Computed values

When Ba$_{5}$SrO$_{6}$ in C2/m, monoclinic is calculated with DFT-r2SCAN, the electron-phonon coupling λ with 0.1 electrons per atom in r2SCAN is 0.32, the logarithmic mean energy of the phonons that couple with 0.1 electrons per atom in r2SCAN is 19.7 meV, the superconducting temperature by anisotropic theory with 0.1 electrons per atom in r2SCAN is 0.2 K and the superconducting temperature with 0.1 electrons per atom in r2SCAN is 0.2 K.